r2SCAN meta-GGA gives inverse trirutile WV₂O₆ a unit cell volume (Z = 2) of 189.4 Å³.
LAK gives trigonal CdBa₂O₃ [P3̄m1] a volume of the unit cell (Z = 1) of 113.0 Å³.